HSE06 gives tetragonal CoFe2Zn [P4mm, no. 99] (remark: doubtful) a unit cell volume (Z = 1) of 50.71 Å³ and a volume per atom of 12.68 Å³.
PBE predicts that orthorhombic TeO3 [Fddd, no. 70] has a unit cell volume (Z = 16) of 951.7 Å³.
HSE06+D3 predicts that Zr2SnC MAX phase [P63/mmc] has a unit cell volume (8 atoms) of 136.8 Å³.
PET-OMat-S (machine-learned potential) predicts that orthorhombic LaYAl2O6 [Imm2, no. 44] has a unit cell volume of 216.1 Å³, a number of formula units Z of 2 and a volume per atom of 10.80 Å³.
LDA predicts that tetragonal CuZnHgBS4 [I-4, no. 82] has a unit cell volume of 275.6 Å³ and a number of atoms in the cell of 16.
r²SCAN+rVV10 predicts that triclinic HgSiSe3 [P-1, no. 2] has a unit cell volume (Z = 2) of 268.4 Å³.
PBEsol gives orthorhombic BaSrTi2O6 [Amm2, no. 38] a unit cell volume (20 atoms) of 245.6 Å³.
r²SCAN+D3(BJ) predicts that epsilon-InSe has a unit cell volume of 236.5 Å³ and a number of formula units Z of 4.